DFT results

compound & symmetry & system & method & remark & result & expt. \\
\hline
KAuCl2 & C2/m & - & optB88-vdW & - & volume 36.5 Å³/atom & - \\
Hg$_{6}$TeS$_{5}$ & P31m & - & PBEsol & - & lowest optical phonon at the zone centre (negative if imaginary) 22.22 cm⁻¹ & - \\
MgHfPdIn & F$\bar{4}$3m & - & r2SCAN & - & mean Bader basin volume (Mg) 5.9 Å³; mean Bader basin volume (Hf) 16.2 Å³; mean Bader basin volume (Pd) 26.9 Å³; mean Bader basin volume (In) 27.0 Å³ & - \\
(102)-oriented L-SbOF surface & - & - & r2SCAN+rVV10 & - & surface energy 0.24 J/m2 & - \\
trigonal Se & P3$_{1}$21 & +1.5% (0001) biaxial strain & HSE06+D3(BJ) & - & theoretical band gap 1.74 eV & unstrained Se (P3121): band gap = 1.8 eV (298 K) \\
Mg5TaPt6 & Cmmm & - & r2SCAN & - & density 12.8 g/cm³ & - \\
MgScPtAu & F-43m & on the lattice of MgScPtCu & HISS & without LO-TO splitting & highest zone-center phonon 301 cm-1 & - \\
LaZn$_{2}$Ge$_{2}$ & I4/mmm & - & r2SCAN & - & quadrupole coupling size (Zn) 7.33 MHz; highest NQR line (Zn) 2.20 MHz; field gradient Vzz (Ge) -11.9 ×10²¹ V/m²; field gradient's asymmetry (Ge) 0.00; quadrupole coupling size (Ge) 56.2 MHz; highest NQR line (Ge) 9.37 MHz & - \\
inverse perovskite Sr$_{3}$GeO & Pnma & uniaxial [010] strain of -2.4% & evGW0@r2SCAN & doubtful: the k-mesh, or the interpolation on it, may be too coarse & theoretical smallest direct gap 0.714 eV & - \\
Sc$_{2}$AlCrO$_{6}$ & R3 & - & r2SCAN+U & - & electrons per atom (filled shells, Sc 3d) 1.2; band centre from the valence band top (filled shells, Sc 3d) -3.47 eV; electrons per atom (filled shells, Al 3p) 0.6; band centre from the valence band top (filled shells, Al 3p) -4.56 eV; electrons per atom (filled shells, Cr 3d) 4.1; band centre from the valence band top (filled shells, Cr 3d) -2.05 eV & - \\
CdInAsS & R3m & neutral In monovacancy ($\mathrm{V_{In}}$), indium chemical potential at its upper limit & r2SCAN+rVV10 & - & unrelaxed formation energy 4.66 eV & - \\
As$_{2}$Te$_{5}$ & C2/m & - & r2SCAN+rVV10 & - & reflectance (450 nm) 60 %; reflectance (550 nm) 54 %; reflectance (633 nm) 51 %; reflectance (650 nm) 51 % & - \\
LaMgSn & Pnma & - & r2SCAN & - & mean Bader charge (La) 1.22 e; mean Bader charge (Mg) 1.35 e; mean Bader charge (Sn) -2.57 e & - \\
KAlS$_{2}$ & I$\bar{4}$2d & at the lattice parameters of KAlSe$_{2}$ & r2SCAN+rVV10 & - & theoretical smallest direct gap 3.769 eV & - \\
Sr4In2N & I41/amd & neutral N vacancy, N-rich & r2SCAN & - & unrelaxed formation energy 3.01 eV & - \\
K$_{2}$CdHfSe$_{4}$ & P2/m & - & r2SCAN+rVV10 shifted to the HSE06 gap & - & theoretical onset above band gap 0.15 eV; onset of direct absorption at 10 per μm 2.78 eV; direct absorption at 589 nm 0.94 per μm; efficiency of an ideal solar cell 0.5 μm thick by direct absorption 22.0 % & - \\
Sr$_{2}$PbSnO$_{6}$ & P2$_{1}$/c & external pressure of 8 GPa & MACE-MPA-0 (machine-learned potential) & without LO-TO splitting & highest zone-center phonon 695 cm-1 & - \\
Ba$_{2}$NiSn$_{3}$ & Fmmm & - & r2SCAN & - & electrons per atom (filled shells, Sn 5p) 3.3; band centre from the Fermi level (filled shells, Sn 5p) -2.03 eV & - \\
Te in place of Si at the interface of NiSi2(110) on Si(110) & - & 1.59×10¹⁴ per cm² & r2SCAN & an idealized interface; this method failed its lab check & segregation energy (from the interior of Si) -1.14 eV; segregation energy (from the interior of NiSi2) -1.68 eV; partition energy (inside NiSi2 less inside Si) 0.53 eV; shift of the electron barrier (doped less clean) -0.14 eV & - \\
Ca$_{2}$NiCu$_{3}$Ge$_{4}$ & P$\bar{4}$m2 & - & r2SCAN & - & wavelength (dip in reflectance) 450 nm; reflectance (dip in reflectance) 37 % & - \\
GaTeCl & Pnnm & - & r2SCAN+rVV10 & - & percent change of axes for 1 percent of volume (a) 0.25; percent change of axes for 1 percent of volume (b) 0.60; percent change of axes for 1 percent of volume (c) 0.15 & - \\
ScCoCuAl & F-43m & - & r2SCAN & - & volume 14.3 Å³/atom & - \\
MgZnPtO$_{4}$ & Imma & electrons in the conduction band & r2SCAN+SOC & - & Seebeck coefficient at 300 K (doping 1e+18 per cm³) -413 μV/K; Seebeck coefficient at 300 K (doping 1e+19 per cm³) -224 μV/K; Seebeck coefficient at 300 K (doping 1e+20 per cm³) -108 μV/K; Seebeck coefficient at 300 K (doping 1e+21 per cm³) -62 μV/K & - \\
CaHg$_{3}$F$_{8}$ & Pm$\bar{3}$m & - & LDA & - & electron effective mass 0.38 m_e & - \\